Crystal, Space group, Theory, E_form [eV atom⁻¹]
Ca₅Sb₃, "P6₃/mcm, no. 193", r²SCAN+rVV10, -1.19